formula & symmetry & functional & Nd 5d orbital occupancy per atom & centre of gravity of the occupied Nd 5d states with respect to the Fermi energy [eV] & Co 3d orbital occupancy per atom & centre of gravity of the occupied Co 3d states with respect to the Fermi energy [eV] & B 2p orbital occupancy per atom & centre of gravity of the occupied B 2p states with respect to the Fermi energy [eV] \\
\hline
NdCo2B2 & I4/mmm & r²SCAN & 2.1 & -2.92 & 7.8 & -2.37 & 2.5 & -3.40 \\